Simulation summary

PET-OMAD-S (machine-learned potential) predicts that Al1 Ga3 La1 (space group I4mm, No. 107) (remark: doubtful: it relaxed to a cell whose proportions differ from the given one's by over 8%) has a unit-cell volume (10 atoms) of 199.8 Å³.